Crystal & Space group & System & Theory & Remark & Result & expt. \\
\hline
LiCdAs & P4/nmm & - & r2SCAN meta-GGA & - & ρ 5.13 g/cc; decomposition energy (negative if stable) 144 meV atom⁻¹; cohesive energy (E_coh) 2.29 eV/atom & - \\
Pd2S & P21212 & no spin & r2SCAN+rVV10 & - & ρ 8.14 g/cc; cohesive energy (E_coh) 4.27 eV/atom; N(EF) 0.311 per eV per atom & - \\
amorphous Zn–Sn–O (23 at.% Zn, 18 at.% Sn and 59 at.% O) & - & - & r2SCAN+rVV10 & a learned potential made the glass & mass density 6.14 g/cc & - \\
Cs2Ga2TaO5(AsO4) & P2_1/m & - & r2SCAN meta-GGA & - & ρ 5.43 g/cc; decomposition energy (negative if stable) 13 meV atom⁻¹; cohesive energy (E_coh) 5.11 eV/atom & - \\
KCu2VTe4 & Ama2 & - & r2SCAN+rVV10 & - & ρ 5.23 g/cc; decomposition energy (negative if stable) 28 meV atom⁻¹; cohesive energy (E_coh) 3.50 eV/atom & - \\
V2O5 & P41 & - & r2SCAN+U & - & ρ 3.03 g/cc; decomposition energy (negative if stable) 23 meV atom⁻¹ & V2O5 (Pmmn): density 3.357 g/cm³ \\
Cs2Be2Br5Cl & Cm & - & r2SCAN meta-GGA & - & ρ 3.583 g/cc; average distance from each atom to its closest neighbor 2.450 Å; a-axis lattice constant 11.87 Å; b lattice parameter 9.466 Å; length of lattice vector c 5.935 Å; lattice angle β of the conventional cell 92.29 ° & - \\
Sr2Ca3Si4 & P21/c & - & r2SCAN meta-GGA & - & ρ 2.75 g/cc & - \\
Mn2BeAl & F-43m & - & OFR2 & - & ρ 5.81 g/cc; N(EF) 0.48 per eV per atom & - \\
amorphous Si–Ca–Zr–O–N (25.1 at.% Si, 9.2 at.% Ca, 2.6 at.% Zr, 59.9 at.% O and 3.2 at.% N) & - & - & r2SCAN+rVV10 & a learned potential made the glass & mass density 2.77 g/cc & - \\
Hg3BeSe4 & I-42m & - & r2SCAN+rVV10 & - & ρ 7.59 g/cc; decomposition energy (negative if stable) 38 meV atom⁻¹; cohesive energy (E_coh) 2.50 eV/atom & - \\
amorphous AgTe (atomic ratio Ag:Te = 11:89) & - & - & r2SCAN+rVV10 & a learned potential made the glass & mass density 6.218 g/cc; elastic modulus 25.107 GPa; average CN 3.007; mean bond distance 2.891 Å; formation energy per atom 0.097 eV/atom & - \\
FePt2 & Cmcm & - & r2SCAN meta-GGA & - & ρ 17 g/cc & - \\
CdZr6N4 & Cmcm & - & r2SCAN+rVV10 & - & ρ 7.35 g/cc; decomposition energy (negative if stable) 59 meV atom⁻¹; cohesive energy (E_coh) 6.61 eV/atom; N(EF) 0.35 per eV per atom & - \\
ordered Sn0.25Ge0.5Si0.25 & P-3 & - & r2SCAN meta-GGA & - & ρ 4.86 g/cc; decomposition energy (negative if stable) 70 meV atom⁻¹; cohesive energy (E_coh) 3.85 eV/atom; N(EF) 0.15 per eV per atom & - \\
In2V2O7 & Fd-3m & - & r2SCAN meta-GGA & - & ρ 6.18 g/cc; decomposition energy (negative if stable) 85 meV atom⁻¹; cohesive energy (E_coh) 5.27 eV/atom & - \\
YGa3O6 & Pbca & - & r2SCAN meta-GGA & - & ρ 5.47 g/cc; decomposition energy (negative if stable) 71 meV atom⁻¹; cohesive energy (E_coh) 5.47 eV/atom & - \\
amorphous Zr–Hf–Ba–Sc–O (19.7 at.% Zr, 7.5 at.% Hf, 6.1 at.% Ba, 2.5 at.% Sc and 64.2 at.% O) & - & - & r2SCAN+rVV10 & a learned potential made the glass & mass density 6.04 g/cc & - \\
Ti3MoN5 & Cm & - & r2SCAN meta-GGA & - & ρ 5.63 g/cc; cohesive energy (E_coh) 6.26 eV/atom; N(EF) 0.32 per eV per atom & - \\
MgCoHfO4 & P4122 & - & r2SCAN+U & - & ρ 6.61 g/cc; decomposition energy (negative if stable) 40 meV atom⁻¹ & - \\
ordered Zn2Ga0.5Al0.5 & P-3m1 & - & r2SCAN meta-GGA & - & ρ 6.55 g/cc; cohesive energy (E_coh) 1.99 eV/atom; N(EF) 0.298 per eV per atom & - \\
TlPt2S3 & P-3m1 & - & r2SCAN meta-GGA & - & ρ 8.56 g/cc; decomposition energy (negative if stable) -38 meV atom⁻¹; cohesive energy (E_coh) 4.27 eV/atom & - \\
KV15F48 & P-1 & - & r2SCAN+U & - & ρ 3.49 g/cc; decomposition energy (negative if stable) 21 meV atom⁻¹; N(EF) 0.17 per eV per atom & - \\
Sr2CuNiCoFeN4 & P-1 & - & r2SCAN meta-GGA & - & ρ 5.23 g/cc; decomposition energy (negative if stable) 121 meV atom⁻¹; cohesive energy (E_coh) 4.39 eV/atom & - \\